First-principles data

| Compound | Symmetry | Case | Method | Remark | Calculated bandgap energy [eV] |
|---|---|---|---|---|---|
| Zn2NI | No. 62 | - | HSE06 | - | 2.9 |
| SnZrTe | No. 129 | - | HSE06 | - | 0.0 |
| ZrTeO4 | No. 15 | - | r2SCAN | - | 2.1 |
| SnGaAgO4 | No. 82 | on the lattice of AgScSnO4 | DD-RSH-CAM+SOC | - | 4.0 |
| VZrN2 | No. 156 | -1% biaxial strain in the (0001) plane | r2SCAN | - | 0.0 |
| Ni4Fe3V2 | No. 12 | - | PBEsol | doubtful | 0.0 |
| AgPd3Fe | No. 63 | - | HISS | doubtful: it relaxed to a cell whose proportions differ from the given one's by over 8% | 0.0 |
| MoPt3 | Pm-3m | +0.75% biaxial strain in the (001) plane | r2SCAN | - | 0.0 |